Calculated properties

Formula & Space group & System & Functional & Result \\
\hline
C$_{2}$H$_{12}$B$_{2}$N$_{2}$ & #14 & at a pressure of 6 GPa & HSE06+BSE & exciton binding energy (lowest direct state) 1.041 eV; lowest dipole-allowed exciton energy 6.918 eV; 589 nm refractive index with excitonic contributions included 1.862 \\
Pd$_{3}$SrB & #221 & - & r²SCAN & wavelength at the reflectance minimum 400 nm; dip reflectivity R$_{dip}$ 31 % \\
CrCuSe$_{2}$ & #160 & neutral missing Cu atom, at the Cu-rich extreme & r²SCAN & unrelaxed formation energy E$_{f}$ -0.14 eV \\
PdO2 & P42/mnm & - & r²SCAN & magnetic moment per atom 0.0 Bohr magnetons per atom \\